Simulation summary

## Cd2SeTe (R3m)
r²SCAN results
unit-cell volume (hexagonal axes, 12 atoms): 381.3 Å³
volume per atom: 31.77 Å³

## orthorhombic GaAl2P3 (gallium aluminum phosphide) (C222_1)
PBEsol+D3(BJ) results
unit cell volume: 476.6 Å³
number of formula units Z: 4

## trigonal Sn3S4Se2 (P3m1)
PBE+D3(BJ) results
unit-cell volume: 210.8 Å³
number of atoms in the cell: 9

## rhombohedral Bi2Se2S (R-3m)
rev-vdW-DF2 results
volume of the conventional unit cell (hexagonal axes): 420.8 Å³
number of formula units Z: 3

## monoclinic ordered AgAlSe1.5S0.5 (C2)
r²SCAN+rVV10 results
unit cell volume: 371.5 Å³
number of atoms in the cell: 16
volume per atom: 23.22 Å³

## tetragonal Mg15CdO16 (magnesium cadmium oxide) (P4/mmm)
HSE results
unit-cell volume: 307.2 Å³
number of formula units Z: 1

## orthorhombic LaScO3 (lanthanum scandium oxide) (Imma)
r²SCAN results
cell volume V: 266.2 Å³
number of formula units Z: 4
volume per atom: 13.31 Å³

## monoclinic In2AlP2Sb (Cm)
r²SCAN results
unit cell volume: 318.6 Å³
number of atoms in the cell: 12